Calculated properties

| Compound | Case | Functional | Conductivity mass with 10²⁰ electrons per cm³ at 300 K [mₑ] | Peak power factor with electrons at 300 K for 10 fs [μW/(cm K²)] | Peak power factor with electrons at 300 K for 10 fs along the best axis [μW/(cm K²)] | Conductivity mass with 10²⁰ holes per cm³ at 300 K [mₑ] | Peak power factor with holes at 300 K for 10 fs [μW/(cm K²)] | Peak power factor with holes at 300 K for 10 fs along the best axis [μW/(cm K²)] |
|---|---|---|---|---|---|---|---|---|
| antiperovskite Ca<sub>3</sub>SbN | temperature: 300, doping: 20 | r2SCAN with spin-orbit coupling | 0.35 | 5.3 | 5.3 | 0.37 | 3.5 | 3.5 |